DFT results

- Na2CoPt2O6 (sodium cobalt platinum oxide) (space group C2/m): r2SCAN+U energy above hull 0.0 meV/atom, density 7.44 g/cm³, formation energy with spin-orbit coupling -1.254 eV/atom
- Y2FeNiSi4 (yttrium iron nickel silicide) (space group Amm2): r²SCAN log moment slope with log volume 2.29, hydrostatic bulk modulus 120 GPa